Simulation summary

Compound  Space group  Case  Method  Remark  Result  expt.
CaAcTcN4 (calcium actinium technetium nitride)  P21/m  -  r2SCAN meta-GGA  -  formation energy relative to the convex hull 0.0 meV atom⁻¹; cohesive energy 5.41 eV/atom; ρ$_{calc}$ 6.03 g cm⁻³; SOC-corrected formation energy -0.977 eV/atom  -
FrCrN$_{2}$  Fd$\bar{3}$m, No. 227  -  r2SCAN meta-GGA  -  density of states at the Fermi energy including spin-orbit interaction 0.25 per eV per atom  -
NiPt  P4/nmm  -  r2SCAN meta-GGA  -  electron occupation of the 3d subshell per nickel atom 8.8; centroid of the occupied Ni 3d PDOS (E$_{F}$ = 0) -2.04 eV; electron occupation of the 5d subshell per platinum atom 9.0; centroid of the occupied Pt 5d PDOS (E$_{F}$ = 0) -3.44 eV  -
Sc$_{12}$TiAl$_{3}$  P4/mmm, No. 123  -  r2SCAN meta-GGA  -  number of electrons per f.u. not assigned to any atom 0.80  -
Sr2MgAu3As4  P-4m2  -  r2SCAN meta-GGA  -  ρ$_{calc}$ 8.09 g cm⁻³  -
Zn4V2O9  P21  -  HSE06 hybrid DFT  -  magnetization M 0.00 μ_B/atom  -
ordered Ta$_{0.5}$Nb$_{0.5}$WRu$_{2}$Co$_{4}$  I4mm, No. 107  -  DFT (PBEsol)  -  volume per atom 12.3 Å^3/atom  -
Sc$_{3}$RhIn$_{3}$Ge$_{2}$  P$\bar{6}$2m, No. 189  -  r2SCAN meta-GGA  -  magnitude of the Ge quadrupole coupling constant 33.9 MHz; highest-frequency Ge NQR line 5.64 MHz  -
CsBa$_{2}$Cr$_{2}$F$_{11}$  I4/mmm, No. 139  (001) facet, terminated by Cr over 4 F, from the bulk band edges  HSE06 hybrid DFT  -  conduction band minimum below the vacuum level 1.96 eV  -
rutile zinc(II) fluoride  P4$_{2}$/mnm, No. 136  hole transport  HSE06+SOC  -  Seebeck coefficient α for a doping density of 1e+18/cm³ at room temperature 821 μV/K; Seebeck coefficient α for a doping density of 1e+19/cm³ at room temperature 623 μV/K; Seebeck coefficient α for a doping density of 1e+20/cm³ at room temperature 425 μV/K; Seebeck coefficient α for a doping density of 1e+21/cm³ at room temperature 232 μV/K  -
Nb$_{4}$GeB  P4/mcc, No. 124  -  r2SCAN meta-GGA  -  absorptive part of the interband relative permittivity at 3 eV 19; absorptive part of the interband relative permittivity at 5 eV 13  -
ordered Mg$_{0.5}$Hg$_{0.5}$S$_{0.75}$Se$_{0.25}$  R3m, No. 160  -  DFT-LDA  -  formation enthalpy -0.81 eV/atom  -
YbAcS3  Cmcm  -  r2SCAN meta-GGA  -  formation energy relative to the convex hull 8 meV atom⁻¹; cohesive energy 5.20 eV/atom; ρ$_{calc}$ 6.56 g cm⁻³; SOC-corrected formation energy -2.329 eV/atom  -
C12H11CdCl2N5O3  P-1  -  r²SCAN+rVV10  -  formation enthalpy -0.20 eV/atom  -
SrMg2MnN4  Pmn21  -  r2SCAN meta-GGA  -  Sr-4d N(E$_{F}$) per eV per Sr atom 0.034; Mn-3d N(E$_{F}$) per eV per Mn atom 0.31; N-2p N(E$_{F}$) per eV per N atom 0.084  -
Nb$_{3}$Zn$_{2}$N  P4$_{1}$32, No. 213  -  r2SCAN meta-GGA  -  magnitude of the Zn quadrupole coupling constant 8.40 MHz; highest-frequency Zn NQR line 2.52 MHz; zz component of the N electric-field-gradient tensor in its principal axis system -0.47 ×10²¹ V/m²; quadrupole asymmetry parameter for nitrogen 0.00; magnitude of the N quadrupole coupling constant 0.232 MHz; highest-frequency N NQR line 0.174 MHz  -
LaPdScTe3  P21/m  -  r²SCAN+SOC  The undoped crystal's own electrons and holes change the coefficient by 10 μV/K or more up to 10²⁰ per cm³ at 300 K, up to 10²⁰ at 600 K and up to 10²⁰ at 900 K, and the second set's often at heavier doping and lower temperature too. Those values, of which some even have their sign reversed, hang on the overlap, and on giving electrons and holes the same relaxation time. r2SCAN can close a real gap. HSE06 gives these bands no gap  σ/τ (no doping, third principal direction, T = 300 K) 3.2 ×10¹⁸ per Ω m s; σ/τ (no doping, third principal direction, T = 600 K) 3.2 ×10¹⁸ per Ω m s; σ/τ (no doping, third principal direction, T = 900 K) 3.2 ×10¹⁸ per Ω m s  -
palladium monosilicide  P4/nmm, No. 129  -  PET-OMat-S (machine-learned potential)  -  formation enthalpy -0.49 eV/atom  PdSi (Pnma): formation enthalpy -54 kJ/mol, or -0.28 eV/atom
CuNi$_{4}$O$_{5}$  C2/m, No. 12  -  r²SCAN+U  -  volume magnetization μ$_{0M}$ 0.00 T  -
CePtAl$_{2}$  Cmcm, No. 63  -  r2SCAN meta-GGA  -  Ce-5d N(E$_{F}$) per eV per Ce atom 0.62; Ce-4f N(E$_{F}$) per eV per Ce atom 0.87; Pt-5d N(E$_{F}$) per eV per Pt atom 0.12; Al-3p N(E$_{F}$) per eV per Al atom 0.29  -
β-beryllium monoxide  -  native beryllium interstitial, at the chemical potential limit most favorable to the defect  r²SCAN with HSE06 band edges  further charges may be stable  formation energy (E$_{F}$ = E$_{g}$/2) 3.50 eV  -
chalcopyrite silver thioaluminate  I$\bar{4}$2d, No. 122  samarium at the silver position  r²SCAN with HSE06 band edges  4f levels left out  transition level ε(+2/+1) measured from the VBM 2.20 eV; transition level ε(+2/+1) measured down from the CBM 0.95 eV; transition level ε(+1/0) measured from the VBM 2.74 eV; transition level ε(+1/0) measured down from the CBM 0.42 eV  -
Sr$_{2}$CaSi$_{6}$  P6/mmm, No. 191  -  r2SCAN meta-GGA  -  450 nm reflectance 25 %; 550 nm reflectance 55 %; 633 nm reflectance 67 %; 650 nm reflectance 69 %  -
TbH3  Fm-3m  -  r2SCAN meta-GGA  -  volume per atom 8.7 Å^3/atom  -